{"compound": "hexagonal close-packed titanium", "method": "vdW-DF-C09", "D(E) averaged from about 0.4 eV below to about 0.4 eV above E_F [states/eV per atom]": 1.267}
{"compound": "Co₂Cu₃Pd₃", "space_group": "Pmmm, #47", "system": "(1+1) SL", "method": "DFT-LDA", "D(E) averaged from about 0.4 eV below to about 0.4 eV above E_F [states/eV per atom]": 1.171, "spin polarization near E_F [%]": -68.77, "maximum spin magnetic moment on a single atom [μB]": 1.948}